Simulation summary

r²SCAN gives Co3Zn (P-6m2) a V/N of 11.3 Å³ per atom.

r²SCAN gives Ni2RhPdSi2 (P4mm, #99) a V/N of 12.3 Å³ per atom.

r²SCAN gives CaThH4 (P4/mmm, #123) a V/N of 13.3 Å³ per atom.

r²SCAN predicts that Zr4SnB2N2 (P6_3mc, #186) has a V/N of 13.7 Å³ per atom.